Within r2SCAN+rVV10, monoclinic Y4Te2SeS4 in C2/m, monoclinic (T = 300 K) is found to have a median heat-carrier MFP of 26 nm, a median group velocity of heat-carrying phonons of 2.3 km/s and a median relaxation time of heat-carrying phonons of 11 ps.